DFT results

formula & symmetry & theory & remark & result \\
\hline
rhombohedral Cu$_{3}$AsS$_{4}$ & #160 & DFT (r2SCAN) & - & unit cell volume (hexagonal axes, Z = 3) 449.3 Å³ \\
trigonal ZnSiN$_{2}$ & #156 & PBE+D3(BJ) & - & conventional cell volume (Z = 1) 41.98 Å³ \\
cubic Nd$_{5}$Mn$_{2}$Rh$_{3}$ & #199 & DFT-PBE & - & volume of the unit cell 964.8 Å³; number of atoms in the cell 40 \\
tetragonal TaNb$_{2}$Al & #123 & optB88-vdW & - & conventional cell volume (Z = 1) 70.44 Å³ \\
orthorhombic Ta$_{2}$SiGe & #25 & DFT-PBE & - & cell volume V 66.18 Å³; number of formula units Z 1; volume per atom 16.55 Å³ \\
trigonal BaSr$_{2}$MgSi$_{2}$O$_{8}$ & #164 & MACE-MPA-0 (machine-learned potential) & - & volume of the conventional unit cell (14 atoms) 189.6 Å³ \\
orthorhombic BaCuF$_{4}$ & #36 & DFT-PBEsol & - & volume of the conventional unit cell 336.9 Å³; number of formula units Z 4 \\
tetragonal Mg$_{6}$LaTi & #123 & DFT-PBEsol & not the ground state & cell volume 184.1 Å³; number of atoms in the cell 8 \\
monoclinic Hg$_{3}$SSe$_{2}$ & #9 & DFT (r2SCAN) & - & unit cell volume 679.9 Å³; number of formula units Z 4; volume per atom 28.33 Å³ \\
hexagonal CoAl & #187 & PET-OMat-S (machine-learned potential) & - & volume of the unit cell (2 atoms) 24.58 Å³; volume per atom 12.29 Å³ \\
tetragonal Cd$_{2}$ZnN$_{2}$ & #139 & PET-MAD-S 1.6 (machine-learned potential) & - & unit-cell volume (Z = 2) 144.0 Å³; volume per atom 14.40 Å³ \\
trigonal Al$_{3}$BN$_{3}$P & #156 & rSCAN & - & cell volume V 86.90 Å³; number of atoms in the cell 8; volume per atom 10.86 Å³ \\
Be3As2 & P42/nmc & DFT (r2SCAN) & - & cell volume V 593.6 Å³; number of atoms in the cell 40 \\
tetragonal Hf$_{2}$Co & #140 & DFT-PBEsol & - & unit-cell volume (12 atoms) 206.9 Å³ \\
tetragonal TaCo$_{4}$Al$_{3}$ & #139 & DFT-PBEsol & - & unit-cell volume 192.7 Å³; number of atoms in the cell 16; volume per atom 12.05 Å³ \\
Pt & - & DFT-PBE & - & unit-cell volume 62.43 Å³; number of atoms in the cell 4; volume per atom 15.61 Å³ \\
rhombohedral TiBiRu$_{2}$O$_{6}$ & #146 & DFT (r2SCAN) & - & volume of the conventional unit cell (hexagonal axes) 354.0 Å³; number of atoms in the cell 30; volume per atom 11.80 Å³ \\
rhombohedral Mg$_{2}$Cd$_{2}$S$_{3}$Te & #160 & DFT-PBEsol & - & cell volume V (hexagonal axes, 24 atoms) 626.6 Å³ \\
tetragonal BaPdSnSi$_{2}$ & #107 & DFT-PBEsol & - & cell volume V 217.6 Å³; number of atoms in the cell 10 \\
tetragonal MgAg$_{2}$Cd & #123 & DFT-PBEsol & - & volume of the unit cell 71.64 Å³; number of formula units Z 1 \\
triclinic Cu$_{2}$ZnSnTe$_{3}$Se & #1 & r²SCAN+rVV10 & - & cell volume 214.1 Å³; number of formula units Z 1; volume per atom 26.76 Å³ \\
tetragonal RuCu$_{3}$Al$_{4}$ & #123 & OFR2 & - & conventional cell volume 103.5 Å³; number of atoms in the cell 8 \\
Ti3CP & Cmcm & DFT (r2SCAN) & - & volume of the unit cell 260.8 Å³; number of formula units Z 4 \\
tetragonal Rh$_{3}$CdIn$_{2}$ & #123 & DFT (r2SCAN) & - & volume of the unit cell 98.10 Å³; number of formula units Z 1 \\
triclinic Ga$_{2}$GeO$_{5}$ & #2 & DFT (r2SCAN) & - & volume of the conventional unit cell 337.6 Å³; number of atoms in the cell 32 \\
Pd9CuAg2 & P4/mmm & DFT (r2SCAN) & - & cell volume V (Z = 1) 180.1 Å³ \\
Ba2Ti6O13 & C2/m & r²SCAN+U & - & conventional cell volume 539.7 Å³; number of atoms in the cell 42 \\
WC-type HfS & #187 & MS2 & - & unit cell volume 33.78 Å³; number of atoms in the cell 2 \\
rhombohedral ZrSiO$_{4}$ & #166 & DFT-PBEsol & - & volume of the unit cell (hexagonal axes) 168.5 Å³; number of formula units Z 3 \\
TlAlSSe & R3m & DFT (LDA) & - & cell volume (hexagonal axes) 254.9 Å³; number of formula units Z 3 \\
trigonal CaTiO & #164 & DFT (r2SCAN) & - & cell volume 93.84 Å³; number of atoms in the cell 6; volume per atom 15.64 Å³ \\
triclinic Cu$_{8}$In$_{4}$Al$_{4}$PTe$_{15}$ & #1 & DFT (r2SCAN) & - & unit cell volume 901.8 Å³; number of atoms in the cell 32 \\